Simulation summary

Formula; Symmetry; Method; Formation enthalpy [eV atom⁻¹]
Hf2PNSe; P-3m1; r2SCAN+rVV10; -1.60
monoclinic GdIr3O6; C2/m, No. 12; r2SCAN meta-GGA; -1.35
monoclinic TlCr2SnO8; C2/m, No. 12; r2SCAN+U; -1.65
Sr2IrZn3; Fmmm; r2SCAN meta-GGA; -0.27